Simulation summary

Formula	Space group	Method	Remark	Magnetization M [Bohr magnetons per atom]
Ba1 Cd1 S2	P3121, no. 152	HSEsol	-	0.00
Co2 La1	P6/mmm, no. 191	r2SCAN meta-GGA	-	0.00
Bi1 Pb2 Tl1	I4/mmm, no. 139	r²SCAN+rVV10	-	0.00
KPt2B2	I4/mmm	r2SCAN meta-GGA	-	0.00
In1 Sb2 Te1	R-3m, no. 166	r²SCAN+rVV10	-	0.00
Fe1 Ge1 H1 O4	P21, no. 4	r²SCAN+U	-	0.00
F6 K2 Mn1 Na1	I4/mmm, no. 139	r2SCAN meta-GGA	the magnetic order is undecided	0.40
Hf(CN2)2	Pn-3m	DFT (PBE)	-	0.00
TlCuHfS3	Cmcm	r²SCAN+rVV10	-	0.00
Al8 Mo3	C2/m, no. 12	r2SCAN meta-GGA	-	0.00
Ba2 Ge4 Ni5	C2/m, no. 12	r2SCAN meta-GGA	-	0.00
Ca1 H3 Li1	R-3c, no. 167	r²SCAN+rVV10	-	0.00
Al1 Fe3 Ir4	P-3m1, no. 164	r2SCAN meta-GGA	-	0.20
La4 O15 Sr1 Ti4	P321, no. 150	r2SCAN meta-GGA	-	0.00
NaAlO2	Pna21	DFT (PBE)	-	0.00
Ba1 La2 Se4	I-42d, no. 122	r²SCAN+rVV10	-	0.00
Bi1 In1 Te3	P3m1, no. 156	rev-vdW-DF2	-	0.00
Eu1 N2 Y1	P4/nmm, no. 129	r2SCAN meta-GGA	-	1.50
Li1 Na5 O2 S1	P4/mmm, no. 123	r²SCANh	-	0.00
Ba2Ca2Ni3C5	C2/m	r2SCAN meta-GGA	-	0.00
SrIrSn	P4/nmm	DFT (PBE)	-	0.00
In2 S2 Se1 Zn1	P3m1, no. 156	r²SCAN+rVV10	-	0.00
YPd2Ge	Pnma	DFT (PBE)	-	0.00
Cd2 K1 Mn2 P3	R3m, no. 160	r²SCAN+rVV10	-	0.00
HfFe2P2	I4/mmm	r2SCAN meta-GGA	-	0.00
Ir1 N1 Re3	P63mc, no. 186	r2SCAN meta-GGA	-	0.00
Hg1 K2 Te2	I4/mmm, no. 139	r²SCAN+rVV10	-	0.00
Be3 Cu1 Mn1 Ti1	P63mc, no. 186	r2SCAN meta-GGA	-	0.33
Ba3FeO5	Pnma	r²SCAN+U	-	0.00
Na1 Nd1 Te2	Fd-3m, no. 227	DFT (PBE)	4f moments left out	0.00
Cd1 Ge1 Pt1	F-43m, no. 216	r2SCAN meta-GGA	-	0.00
Al1 Ga1 O3	P63/mmc, no. 194	HSE06 hybrid DFT	-	0.00